{"formula": "K2TiO3", "sg": "Cmcm", "case": "Cr on Ti's site", "xc": "DD-RSH-CAM", "transition level ε(-/2-) measured from the VBM [eV]": 6.53, "transition level ε(-/2-) measured down from the CBM [eV]": 0.92}
{"formula": "MgZnGa", "sg": "P-6m2", "xc": "DFT (r2SCAN)", "magnitude of CQ(Zn) [MHz]": 20.0, "highest NQR transition frequency for Zn [MHz]": 5.99, "electric field gradient Vzz at Ga [×10²¹ V/m²]": 10.1, "asymmetry parameter of the electric field gradient at Ga": 0.00, "magnitude of CQ(Ga) [MHz]": 41.8, "highest NQR transition frequency for Ga [MHz]": 20.9}
{"formula": "SrHfRh2", "sg": "P4/mmm", "xc": "DFT (r2SCAN)", "remark": "metallic, and in good metals electrons carry most of the heat", "ratio of bulk modulus to shear modulus": 2.40, "longitudinal wave velocity [km s⁻¹]": 4.06, "transverse speed of sound [km s⁻¹]": 2.10, "Debye sound velocity vD [km s⁻¹]": 2.35, "characteristic Debye temperature Θ [K]": 258, "minimum lattice thermal conductivity κ_min [W m-1 K-1]": 0.62}
{"formula": "cubic CoMn2Te4", "sg": "Fd-3m", "xc": "DFT (r2SCAN)", "Co 3d PDOS per atom integrated over occupied states": 7.7, "occupied Co 3d band center relative to the Fermi level [eV]": -2.37, "Mn 3d PDOS per atom integrated over occupied states": 5.5, "occupied Mn 3d band center relative to the Fermi level [eV]": -3.33, "Te 5s PDOS per atom integrated over occupied states": 1.9, "occupied Te 5s band center relative to the Fermi level [eV]": -11.28}